r²SCAN+rVV10 run on C₁₂H₃₀O₂₄Sm₂ in P1̄, no. 2 finished: elastic stiffness C45 = 3.3 GPa, elastic stiffness C46 = -1.7 GPa, elastic stiffness C56 = -3.8 GPa